DFT results

Y2InAlC (P4/mmm, #123)
functional: r2SCAN
interband contribution to ε_2 at 3 eV: 11
interband contribution to ε_2 at 5 eV: 6.2

Cd2Sn2Sb3P (C2, #5), temp. 300 K
functional: r²SCAN+rVV10
cubic-to-harmonic force ratio in percent at classical thermal displacements: 19
percent of heat-carrying phonon scattering due to four-phonon processes: 16
coherences' conductivity κ_C as a percentage of total lattice thermal conductivity: 1